First-principles data

Task: estimate the r²SCAN+U+rVV10 result for Mn5(TeO3)4Cl2 (P2_1/c, No. 14).
Answer: mh* (∥ layers) 8.0 m_0, effective hole mass for density of states calculations 6.1 m_0, effective valence band density of states (300 K) 3.8e+20 cm⁻³, energy offset ΔE to the next same-spin valence band 0.00 eV and energy separation between the spin-up and spin-down valence-band maxima 0.32 eV

Q: What does r²SCAN+rVV10 give for Bi2CuF12 (P-1, No. 2)?
A: The mh* (∥ layers) is 3.9 m_0, the effective hole mass for density of states calculations is 4.9 m_0, the effective valence band density of states (300 K) is 2.8e+20 cm⁻³, the energy offset ΔE to the next same-spin valence band is 1.12 eV and the energy separation between the spin-up and spin-down valence-band maxima is 0.90 eV.